First-principles data

crystal & symmetry & system & functional & remark & result \\
\hline
rhombohedral Ba-In-Pd-Cd compound BaInPdCd & R3m, no. 160 & - & HSEsol & - & frequency of the lowest Γ-point optical mode (negative values denote imaginary frequencies) 62.01 cm^-1 \\
tetragonal Zr-Cu-Al compound ZrCuAl5 & P4/mmm, no. 123 & - & HSE06 & without LO-TO splitting & maximum zone-center phonon frequency (no LO-TO splitting) 333 cm^-1 \\
Ag2HgGeSSe3 & Cm & +1% biaxial strain in the (001) plane & r2SCAN & - & frequency of the lowest Γ-point optical mode (negative values denote imaginary frequencies) 18.24 cm^-1 \\
tetragonal Sc-Zr-Ti-Pb compound ScZr4TiPb4 & P4/m, no. 83 & - & r2SCAN & - & V/N 24 Å^3/atom \\
monoclinic titanium selenide TiSe3 & P21/m, no. 11 & electrons as charge carriers & r2SCAN with spin–orbit coupling & The undoped crystal's own electrons and holes change the coefficient by 10 μV/K or more up to 10¹⁹ per cm³ at 300 K, up to 10²⁰ at 600 K and up to 10²⁰ at 900 K, and the second set's often at heavier doping and lower temperature too. Those values hang on the gap, and on giving electrons and holes the same relaxation time. r2SCAN usually makes a gap too narrow. HSE06 gives these bands a gap of 0.46 eV & Seebeck coefficient S at T = 900 K and doping concentration 1e+18 cm⁻³ -121 uV/K; Seebeck coefficient S at T = 900 K and doping concentration 1e+19 cm⁻³ -129 uV/K; Seebeck coefficient S at T = 900 K and doping concentration 1e+20 cm⁻³ -188 uV/K; Seebeck coefficient S at T = 900 K and doping concentration 1e+21 cm⁻³ -160 uV/K \\
rhombohedral zinc nickel oxide ZnNiO2 & R-3m, no. 166 & - & r2SCAN+U & without LO-TO splitting & maximum zone-center phonon frequency (no LO-TO splitting) 538 cm^-1 \\
triclinic iron oxide Fe12O13 & P1, no. 1 & - & r2SCAN+U & - & energy above the convex hull 31 meV per atom; crystal density 5.60 g cm⁻³ \\
PbSe(100) [Fm-3m]/SnO2(100) [P42/mnm] & - & - & r2SCAN+rVV10 & - & ideal work of separation 0.434 J m-2; minimum interfacial distance 2.67 Å; interface dipole potential step ΔV -1.02 eV \\
rhombohedral indium aluminum nitride InAl6N7 & R3m, no. 160 & +1% axial strain in the [0001] direction & r2SCAN & - & calculated electronic band gap 1.7 eV \\
orthorhombic strontium oxide SrO3 & Aea2, no. 41 & at 5 GPa & r2SCAN & - & unit-cell edge length a 5.591 Å; cell length b 6.570 Å; length of lattice vector c 5.789 Å; crystal density 4.236 g cm⁻³; nearest-neighbor distance averaged over all atoms 1.700 Å; min. Sr–1NN distance 2.467 Å \\
Ba6PdPtIn & P312 & - & r2SCAN & - & unscreened free-carrier plasma energy ħω_p 1.66 eV; smallest eigenvalue of the unscreened plasma frequency tensor 1.55 eV; lowest-energy plasmon 2.88 eV; width Δ(ħω) of the transparency band above the plasmon 0.00 eV; −Re(ε)/Im(ε) at a wavelength of 633 nm 0.73; α_s (opaque sample) 48 % \\
hexagonal Ba5(PO4)3Br & P63/m, no. 176 & - & r2SCAN & without LO-TO splitting & maximum zone-center phonon frequency (no LO-TO splitting) 1069 cm^-1 \\
TbErW2N6 & C2/c & - & r2SCAN & - & hole mass 2° off the c-axis 0.48 mₑ; m_h* (2° from a*) 1.6 mₑ; hole mass along the b-axis 2.4 mₑ \\
IrPt4Pd3 & I4/mmm & - & r2SCAN & - & unit-cell edge length a 3.899 Å; length of lattice vector c 15.75 Å; crystal density 17.92 g cm⁻³; nearest-neighbor distance averaged over all atoms 2.749 Å; closest atom–atom distance 2.746 Å \\
Fe2Al3Si & Fd-3m & Tl substituting for Al, 1 in 12 & r2SCAN & - & unit-cell edge length a 10.76 Å; avg. dopant–NN distance (14 neighbors) 2.860 Å; volume change per atom 2.574 % \\
A15 W & - & -1.5% (001) biaxial strain & GFN1-xTB (tight binding) & - & frequency of the lowest Γ-point optical mode (negative values denote imaginary frequencies) 28.78 cm^-1 \\